Computed values

With HSE06, we obtain for Na2Pd3O4 (space group Immm, orthorhombic) (+2% [001] uniaxial strain) a maximum first-shell bond length around sodium of 2.353 Å and an average transverse strain of -0.198 %.